Computed values

crystal; space group; system; functional; result
Zr0.75Ru0.25O2; P21/c, no. 14; random solid solution; DFT-r2SCAN; V/N 11.6 Å³ per atom
Be2Y2SiO7; P21, no. 4; -; DFT-r2SCAN; E_form -3.39 eV per atom